triclinic Al$_4$Zn$_7$Cd$_3$Se$_{15}$ (P1) by DFT-HSE06 -> calculated bandgap energy 2.7 eV
hexagonal YNiO$_3$ (yttrium nickelate) (P6$_3$cm) by r²SCAN+U -> total magnetic moment per atom 0.0 μ_B/atom
monoclinic Pt$_8$NiW$_2$ (C2/m) by DFT-r2SCAN -> ρλ along the worst axis 17.2 ×10⁻¹⁶ Ω m², charge-current spin polarization P$_j$ 4 %
orthorhombic Sn$_2$CuBa (Cmcm), (110) surface plane by r²SCAN+rVV10 -> surface energy γ 0.8 J/m²
rhombohedral Ta$_8$Sc$_7$N$_{16}$ (R$\bar{3}$m) by DFT-r2SCAN -> density ρ 9.96 g cm⁻³, energy relative to competing phases 59 meV/atom, atomisation energy per atom 7.18 eV per atom, N(E$_F$) 0.16 per eV per atom
Sr2ZnP2 (Ibam) by r²SCAN+rVV10 with HSE06 band edges -> p-type pinning level above the valence band edge -0.08 eV, n-type pinning energy below the conduction band minimum 0.25 eV
MgCd3Zn2Te6 (P3m1) by DFT-HSE06 -> calculated E$_g$^dir 1.745 eV, harmonic mean of the directional hole effective masses 0.331 m₀
monoclinic Ag$_2$Cu$_4$La$_3$ (C2/m) by DFT-r2SCAN -> E$_{form}$ -0.2 eV per atom
orthorhombic InSbS$_3$ (Pnma), tin incorporated on the antimony sublattice by r²SCAN+rVV10 with HSE06 band edges (remark: further charges may be stable) -> 0–0 transition energy for electron capture starting from charge state 0 1.36 eV, lattice relaxation energy for electron capture by the 0 charge state 0.45 eV, average phonon energy ⟨ħω⟩ for electron trapping at a defect of charge 0 25 meV, Huang–Rhys factor S (lower bound, electron capture, q = 0) 17.7, configuration-coordinate crossing-point barrier for electron capture by the 0 charge state 0.47 eV, luminescence band maximum for radiative capture of an electron by the defect with charge 0 0.92 eV
monoclinic Fe$_6$O$_7$F$_5$ (C2) by r²SCAN+U -> effective density of states in the valence band at 300 K 1.1e+20 cm^-3, valence-band separation E$_{v1}$ − E$_{v2}$ within the VBM spin channel 0.11 eV, energy offset to the valence-band maximum of the other spin channel 0.15 eV
trigonal TiLi$_2$Cl$_6$ (P$\bar{3}$1m) by r²SCAN+rVV10 -> rigidity modulus 11 GPa, E 28 GPa
a-Te$_{0.43}$Ge$_{0.4}$S$_{0.17}$ by DFT-r2SCAN (remark: a learned potential made the glass) -> static dielectric constant 21.5
Tl2ZrF6 (P-3m1), at 7.5 GPa by SOGGA -> cell volume per atom 14 Å³ per atom
ZnCd2Te3 (Cmc21) by bond-order (force field) -> bulk elastic modulus 42 GPa
triclinic C$_{14}$H$_{26}$N$_2$O$_{12}$Zn (P$\bar{1}$), electrons as charge carriers by HSE06 + SOC (remark: The electrons are so heavy that they may hop rather than move in bands, which the calculation assumes) -> peak thermoelectric power factor per relaxation time at 300 K 6.9 ×10¹⁰ W/(m K² s), peak thermoelectric power factor per relaxation time at 600 K 7.8 ×10¹⁰ W/(m K² s), peak thermoelectric power factor per relaxation time at 900 K 6.9 ×10¹⁰ W/(m K² s)
cubic MoP$_2$O$_7$ (Pa$\bar{3}$) by r²SCAN+U -> effective density of states in the valence band at 300 K 1.5e+21 cm^-3, valence-band separation E$_{v1}$ − E$_{v2}$ within the VBM spin channel 0.00 eV, energy offset to the valence-band maximum of the other spin channel 1.62 eV
Ba2Ir3SbO12 (C2) by r²SCAN shifted to the HSE06 gap -> calculated absorption onset energy minus bandgap 0.12 eV, direct absorption onset at α = 10 μm⁻¹ 1.54 eV, direct-transition absorption coefficient α(589 nm) 49 per μm, ideal solar cell efficiency η (thickness L = 0.5 μm, direct absorption) 29.9 %
rhombohedral LaHCl$_2$ (R3m), nanosheet, thickness 1 layer by r²SCAN+D3(BJ) -> cleaving energy 0.2 J/m²
hexagonal Mo$_3$Nb$_2$N$_5$ (P$\bar{6}$m2), carbon incorporated on the nitrogen sublattice (site 3 of 3), site fraction 1/20 by PBEsol+DMFT -> largest screened d-shell local moment in the paramagnetic phase 0.127 μB, largest equal-time local magnetic moment of any d shell 1.693 μB
tetragonal Al$_2$BaGe$_2$ (I4/mmm) by DFT-r2SCAN -> ħω_p (intraband, unscreened) 2.09 eV, minimum unscreened plasma energy over polarizations 1.86 eV, energy of the lowest plasmon mode 12.19 eV, solar absorptivity of the opaque material 58 %, luminous transmittance of a 10 nm thick film 26 %, hyperbolic window width 0.00 eV
cubic RhMoNb$_6$ (Pm$\bar{3}$) by DFT-r2SCAN -> density of states at the Fermi level 0.81 per eV per atom
monoclinic UO$_2$(IO$_3$)$_2$ (uranyl iodate) (P2$_1$/c) by DFT-r2SCAN -> valence-band separation E$_{v1}$ − E$_{v2}$ 0.00 eV
orthorhombic CdAg$_2$SiSeS$_3$ (Pmn2$_1$) by an optimally tuned hybrid (PBE-based) -> optimally tuned α$_{SR}$ 31.5 %, Wannier function spread (tuning orbital) 2.51 Å²
BaCu2SiS4 (I-42m) by mTASK -> conduction-band effective mass 0.32 m₀
rhombohedral Al$_7$Ag$_2$Ca$_3$ (R$\bar{3}$m) by DFT-r2SCAN -> phonon free energy at 50 K 35 meV/atom, phonon free energy at 100 K 32 meV/atom, phonon free energy at 200 K 16 meV/atom, phonon free energy at 298 K -11 meV/atom, phonon free energy at 600 K -135 meV/atom, phonon free energy at 1000 K -358 meV/atom
trigonal PbHfSe$_3$Te (P3m1), +1.6% equibiaxial strain in (0001) by HSE06+D3(BJ) -> calculated bandgap energy 0.0 eV
Y6MnBr10 (P-1) by r²SCAN+rVV10 -> cell volume per atom 31 Å³ per atom
rhombohedral NdRbSe$_2$ (R$\bar{3}$m), electrons as charge carriers by DFT-HSE06 -> peak thermoelectric power factor per relaxation time at 300 K 12 ×10¹⁰ W/(m K² s), peak thermoelectric power factor per relaxation time at 600 K 33 ×10¹⁰ W/(m K² s), peak thermoelectric power factor per relaxation time at 900 K 59 ×10¹⁰ W/(m K² s)
orthorhombic Cu$_3$RhSr$_4$ (Pmm2) by DFT-r2SCAN -> cell volume per atom 28 Å³ per atom
orthorhombic Au$_2$Mg$_5$Ge (Pbam) by DFT-r2SCAN -> 5d-projected electron count per Au site in the occupied bands 9.8, Au 5d-band center vs. E$_F$ (occupied states) -5.04 eV, 4s-projected electron count per Ge site in the occupied bands 1.8, Ge 4s-band center vs. E$_F$ (occupied states) -8.58 eV, 4p-projected electron count per Ge site in the occupied bands 4.3, Ge 4p-band center vs. E$_F$ (occupied states) -2.52 eV
Ni$_3$Ru deposited on a-Al$_2$O$_3$ by DFT-r2SCAN (remark: a learned potential made the glass; this method failed a lab check: effective work function on HfO₂) -> effective workfunction Φ$_{eff}$ 4.499 eV
orthorhombic Ga$_4$CaSrO$_8$ (Imm2) by DFT-r2SCAN (remark: signs depend on the cell's orientation) -> piezoelectric modulus d$_{15}$ -0.3 pC/N, piezoelectric modulus d$_{24}$ -15.1 pC/N, piezoelectric modulus d$_{31}$ 2.5 pC/N, piezoelectric modulus d$_{32}$ 6.3 pC/N, piezoelectric modulus d$_{33}$ -12.1 pC/N